Simulation summary

Task: estimate the r²SCAN with HSE06 band edges result for Fe on the Hf site (Fe(Hf)) in monoclinic HfMo2O8 [No. 15].
Answer: ZPL of the conduction-band-to-defect transition (initial charge state 0) 3.22 eV, Franck-Condon shift dFC for capture of an electron by a center of charge 0 0.92 eV, mean phonon energy ħω for electron capture at q = 0 70 meV, lower bound on the Huang–Rhys factor S for electron capture in charge state 0 13.2 and peak emission energy Eem for electron capture at charge 0 (if radiative) 2.30 eV

Task: estimate the DFT (r2SCAN) result for CaGdO2 [No. 166] (remark: metallic, and in good metals electrons carry most of the heat).
Answer: B/G 1.65, longitudinal elastic wave velocity (vl) 6.01 km/s, transverse sound velocity 3.48 km/s, Debye velocity 3.86 km/s, Debye temp. 476 K and amorphous limit of the lattice thermal conductivity 1.2 W/m·K

Q: What does DFT (r2SCAN) give for TlSc3(BO3)4 [R32]?
A: The B–O nearest-neighbor distance is 1.36 Å, the Sc–O nearest-neighbor distance is 2.09 Å and the Tl–O nearest-neighbor distance is 2.38 Å.

Task: estimate the DFT (r2SCAN) result for Lu2Sn4O7 [No. 4].
Answer: formation energy from the elements -2.31 eV atom⁻¹